First-principles data

RbFe2Te3 (space group #63)
functional: r2SCAN+rVV10
unit-cell volume (24 atoms): 753.1 Å³

Ag2Au2OSe (space group Amm2)
functional: GGA-PBE
unit-cell volume: 263.6 Å³
number of atoms in the cell: 12
volume per atom: 21.96 Å³

thorium nitride bromide (space group #129)
functional: r²SCAN
unit-cell volume (6 atoms): 135.0 Å³

Pt3RhCu2Al6 (space group #107)
functional: PET-OMat-S (machine-learned potential)
unit-cell volume: 338.1 Å³
number of formula units Z: 2

Al4GaAs5 (space group Cm)
functional: GGA-PBEsol
unit-cell volume: 457.5 Å³
number of formula units Z: 2

LaCuSi (space group #109)
functional: r²SCAN
unit-cell volume (12 atoms): 256.2 Å³

BiScO3 (space group R3c)
functional: GGA-PBE
unit-cell volume (hexagonal axes, Z = 6): 423.0 Å³
volume per atom: 14.10 Å³

C40 moly disilicide
functional: GGA-PBEsol
unit-cell volume (Z = 3): 119.2 Å³
volume per atom: 13.24 Å³